r2SCAN+rVV10 run on UYTe6 (Amm2) finished: volume of the conventional unit cell (Z = 2) = 485.8 Å³, volume per atom = 30.36 Å³
vdW-DF-cx run on fluorite-type PtAl2 finished: volume of the conventional unit cell = 206.4 Å³, number of formula units Z = 4
MACE-MPA-0 (machine-learned potential) run on Cu2Sb-type AlMnGe finished: volume of the conventional unit cell = 88.22 Å³, number of formula units Z = 2
r²SCAN run on V2WRu9 (R3m) finished: volume of the conventional unit cell (hexagonal axes, Z = 3) = 492.1 Å³, volume per atom = 13.67 Å³